At the MS-PBEl level, Rh3CuAl4 (Pmmm) shows a calculated energy gap of 0.0 eV.
At the r2SCAN+rVV10 with HSE06 band edges level, a niobium substitutional on molybdenum (Nb<sub>Mo</sub>) in WMoSe<sub>4</sub> (Cmm2) (at the defect's most favorable μ limit) shows an energy of defect formation with the Fermi level at the gap centre of -0.35 eV.
According to r2SCAN+rVV10, TiGeTe6 (C2/m) has an average Bader charge of Ti of 1.45 e, an average Bader charge of Ge of 0.25 e and an average Bader charge of Te of -0.28 e.
At the GGA-PBEsol level, PdPtIn<sub>3</sub>Ga (Cmme) (superlattice with a 1 + 1 repeat) shows an atomic volume of 21 Å^3/atom.
According to r2SCAN+rVV10, MgGeN<sub>2</sub>(100)/ScAlN<sub>2</sub>(010) [wurtzite (10-10)] has an ideal work of separation of 3.82 J m-2, a shortest film–substrate distance of 1.94 Å and a potential step due to the interface dipole of 1.92 eV.
At the r²SCAN level, RhNiAg<sub>4</sub> (Pmmm) (at the lattice parameters of RhPdAg<sub>4</sub>) (remark: doubtful) shows a near-E<sub>F</sub> spin polarization of -46.73 %.
According to r²SCAN, CrBAsO (Pmc2<sub>1</sub>) has a stiffness matrix element C<sub>44</sub> of 69.4 GPa, a stiffness matrix element C<sub>55</sub> of 66.7 GPa and a stiffness matrix element C<sub>66</sub> of 71.7 GPa.
At the r²SCAN level, CaLaPdSi2 (C2/m) shows a bulk modulus of 75 GPa.
According to GGA-PBEsol, BaZrPd<sub>2</sub>Sb<sub>2</sub> (P-3m1) has an electronic density of states near the Fermi level (within about 0.2 eV) of 0.517 states/eV per atom.
According to HSE, Al3NP2 (Imm2) (at 10 GPa) has a calculated energy gap of 0.8 eV.
According to r²SCAN, Mn<sub>4</sub>CoZnN<sub>2</sub> (P-6m2) has a Drude plasma energy ħΩ_p of 1.66 eV, an RMS Fermi velocity of 2.01 ×10⁵ m/s, a bulk resistivity × electron mean free path of 39.7 ×10⁻¹⁶ Ω m², a minimum unscreened plasma frequency of 1.26 eV, a plasma frequency along the direction where it is highest of 1.82 eV and an electrical resistivity times electron mean free path (ρ·λ) for transport along the best axis of 33.8 ×10⁻¹⁶ Ω m².
According to r²SCAN, Y<sub>6</sub>CTe<sub>2</sub> (P2<sub>1</sub>/c) has a Curie–Weiss θ of 64 K.